{"formula": "KGeP", "sg": "P3m1", "xc": "MS2", "cell volume V [Å³]": 75.43, "number of formula units Z": 1, "volume per atom [Å³]": 25.14}
{"formula": "6H-SiC", "sg": "P6_3mc", "xc": "PET-OMat-S (machine-learned potential)", "unit-cell volume (12 atoms) [Å³]": 125.8}
{"formula": "WMn2Ge", "sg": "P4/mmm", "xc": "PBEsol", "volume of the unit cell [Å³]": 49.66, "number of atoms in the cell": 4, "volume per atom [Å³]": 12.41}
{"formula": "CsCu3STe", "sg": "Cm", "xc": "PET-OMAD-S (machine-learned potential)", "conventional cell volume [Å³]": 353.8, "number of atoms in the cell": 12}
{"formula": "Fe", "sg": "Fm-3m", "xc": "PBEsol", "remark": "doubtful", "unit-cell volume (4 atoms) [Å³]": 40.04}
{"formula": "ThBi", "sg": "Pm-3m", "xc": "PBEsol+SOC", "unit cell volume [Å³]": 58.39, "number of atoms in the cell": 2}
{"formula": "Pd2Ge", "sg": "I4/mmm", "xc": "r2SCAN+rVV10", "volume of the conventional unit cell (Z = 2) [Å³]": 97.42}
{"formula": "LaAg2Cd2", "sg": "I4/mmm", "xc": "SG4", "volume of the conventional unit cell [Å³]": 233.0, "number of formula units Z": 2}
{"formula": "Sr2CoO4", "sg": "I4/mmm", "xc": "r²SCAN", "unit-cell volume (Z = 2) [Å³]": 178.6}
{"formula": "Ba5Sb4", "sg": "Cmce", "xc": "r2SCAN+rVV10", "volume of the unit cell [Å³]": 1466, "number of formula units Z": 4}
{"formula": "TaP", "sg": "P-6m2", "xc": "PW91", "unit cell volume [Å³]": 31.90, "number of atoms in the cell": 2}
{"formula": "HgZn4STe4", "sg": "Cm", "xc": "r²SCAN", "cell volume V [Å³]": 559.8, "number of formula units Z": 2}